Calculated properties

r²SCAN predicts that tetragonal As4Ca2PtRh3 (space group P-4m2) has a N(EF) with SOC of 0.58 per eV per atom.